Simulation summary

Q: What does r2SCAN give for FePSe (space group No. 31)?
A: The 3d-projected local density of states at the Fermi level per eV per iron atom is 0.13, the 3p-projected local density of states at the Fermi level per eV per phosphorus atom is 0.044 and the 4p-projected local density of states at the Fermi level per eV per selenium atom is 0.12.

Task: estimate the r2SCAN result for Ni6Ge2Sb (space group No. 189).
Answer: 3d-projected local density of states at the Fermi level per eV per nickel atom 0.32, 4s-projected local density of states at the Fermi level per eV per germanium atom 0.044, 4p-projected local density of states at the Fermi level per eV per germanium atom 0.21, 5s-projected local density of states at the Fermi level per eV per antimony atom 0.030 and 5p-projected local density of states at the Fermi level per eV per antimony atom 0.20

Task: estimate the r2SCAN result for ZrAu6Ga (space group No. 12).
Answer: 4d-projected local density of states at the Fermi level per eV per zirconium atom 0.65, 5d-projected local density of states at the Fermi level per eV per gold atom 0.061, 4s-projected local density of states at the Fermi level per eV per gallium atom 0.087 and 4p-projected local density of states at the Fermi level per eV per gallium atom 0.27

Task: estimate the r2SCAN result for CaPdAl5 (space group No. 123).
Answer: 3d-projected local density of states at the Fermi level per eV per calcium atom 0.31, 4d-projected local density of states at the Fermi level per eV per palladium atom 0.12 and 3p-projected local density of states at the Fermi level per eV per aluminum atom 0.23

Task: estimate the r2SCAN result for Ba3ScHf2O9 (space group No. 164).
Answer: 5d-projected local density of states at the Fermi level per eV per barium atom 0.033, 3d-projected local density of states at the Fermi level per eV per scandium atom 0.011, 5d-projected local density of states at the Fermi level per eV per hafnium atom 0.009 and 2p-projected local density of states at the Fermi level per eV per oxygen atom 0.60

Task: estimate the r2SCAN+rVV10 result for Y6ZnBi2 (space group P-62m).
Answer: 4d-projected local density of states at the Fermi level per eV per yttrium atom 0.50, 3d-projected local density of states at the Fermi level per eV per zinc atom 0.010, 6s-projected local density of states at the Fermi level per eV per bismuth atom 0.003 and 6p-projected local density of states at the Fermi level per eV per bismuth atom 0.065

Q: What does r2SCAN+rVV10 give for Ca3La5Se8 (space group No. 166)?
A: The 3d-projected local density of states at the Fermi level per eV per calcium atom is 0.19, the 5d-projected local density of states at the Fermi level per eV per lanthanum atom is 0.82, the 4f-projected local density of states at the Fermi level per eV per lanthanum atom is 0.15 and the 4p-projected local density of states at the Fermi level per eV per selenium atom is 0.056.

Task: estimate the r2SCAN result for CaAc2Si2 (space group P4/mbm).
Answer: 3d-projected local density of states at the Fermi level per eV per calcium atom 0.14, 6d-projected local density of states at the Fermi level per eV per actinium atom 0.41, 5f-projected local density of states at the Fermi level per eV per actinium atom 0.038 and 3p-projected local density of states at the Fermi level per eV per silicon atom 0.068

Q: What does r2SCAN+rVV10 give for Ca3Ag4Bi4 (space group Immm)?
A: The 3d-projected local density of states at the Fermi level per eV per calcium atom is 0.14, the 4d-projected local density of states at the Fermi level per eV per silver atom is 0.050, the 6s-projected local density of states at the Fermi level per eV per bismuth atom is 0.013 and the 6p-projected local density of states at the Fermi level per eV per bismuth atom is 0.38.

Q: What does r2SCAN give for Sc3Pt4Zn4 (space group No. 71)?
A: The 3d-projected local density of states at the Fermi level per eV per scandium atom is 0.70, the 5d-projected local density of states at the Fermi level per eV per platinum atom is 0.14 and the 3d-projected local density of states at the Fermi level per eV per zinc atom is 0.008.

Q: What does r2SCAN give for Y2AuAl8 (space group P4/mmm)?
A: The 4d-projected local density of states at the Fermi level per eV per yttrium atom is 0.51, the 5d-projected local density of states at the Fermi level per eV per gold atom is 0.079 and the 3p-projected local density of states at the Fermi level per eV per aluminum atom is 0.25.

Task: estimate the r2SCAN result for La2Pd4InAl3 (space group P-4m2).
Answer: 5d-projected local density of states at the Fermi level per eV per lanthanum atom 1.03, 4f-projected local density of states at the Fermi level per eV per lanthanum atom 0.088, 4d-projected local density of states at the Fermi level per eV per palladium atom 0.22, 5s-projected local density of states at the Fermi level per eV per indium atom 0.036, 5p-projected local density of states at the Fermi level per eV per indium atom 0.62 and 3p-projected local density of states at the Fermi level per eV per aluminum atom 0.75